DFT-r2SCAN run on SrRh2B2 (No. 70) finished: resistivity ρ_a at T = 300 K = 26 μΩ cm, b-axis resistivity at 300 K = 34 μΩ cm, resistivity ρ_c at T = 300 K = 73 μΩ cm
DFT-r2SCAN run on TmCuAs2 (No. 129) finished: resistivity ρ_a at T = 300 K = 17 μΩ cm, resistivity ρ_c at T = 300 K = 230 μΩ cm
DFT-r2SCAN run on NdAuIn (P-62m) finished: resistivity ρ_a at T = 300 K = 76 μΩ cm, resistivity ρ_c at T = 300 K = 24 μΩ cm
DFT-r2SCAN run on TbRu2CP (No. 63) finished: resistivity ρ_a at T = 300 K = 38 μΩ cm, b-axis resistivity at 300 K = 44 μΩ cm, resistivity ρ_c at T = 300 K = 20 μΩ cm
DFT-r2SCAN run on MgZrBi (P4/nmm) finished: resistivity ρ_a at T = 300 K = 12 μΩ cm, resistivity ρ_c at T = 300 K = 340 μΩ cm
DFT-r2SCAN run on NiCuSb2 (P-3m1) finished: resistivity ρ_a at T = 300 K = 7.9 μΩ cm, resistivity ρ_c at T = 300 K = 14 μΩ cm
DFT-r2SCAN run on NdIrIn2 (Cmcm) finished: resistivity ρ_a at T = 300 K = 38 μΩ cm, b-axis resistivity at 300 K = 52 μΩ cm, resistivity ρ_c at T = 300 K = 35 μΩ cm
PBEsol + spin-orbit coupling run on Y3SiTe2 (No. 71) finished: resistivity ρ_a at T = 300 K = 24 μΩ cm, b-axis resistivity at 300 K = 21 μΩ cm, resistivity ρ_c at T = 300 K = 28 μΩ cm
DFT-r2SCAN run on Y5Ge3 (No. 193) finished: resistivity ρ_a at T = 300 K = 130 μΩ cm, resistivity ρ_c at T = 300 K = 120 μΩ cm; vs experiment: resistivity 130 μΩ cm (298 K)
DFT-r2SCAN run on Ti5Ge3 (No. 193) finished: resistivity ρ_a at T = 300 K = 76 μΩ cm, resistivity ρ_c at T = 300 K = 38 μΩ cm; vs experiment: resistivity 163.9 μΩ cm (298 K)
DFT-r2SCAN run on CrB-type ScSi (No. 63) finished: resistivity ρ_a at T = 300 K = 48 μΩ cm, b-axis resistivity at 300 K = 30 μΩ cm, resistivity ρ_c at T = 300 K = 8.8 μΩ cm; vs experiment: resistivity 30 μΩ cm (293 K)
DFT-r2SCAN run on YPt5Sb (No. 123) finished: resistivity ρ_a at T = 300 K = 20 μΩ cm, resistivity ρ_c at T = 300 K = 13 μΩ cm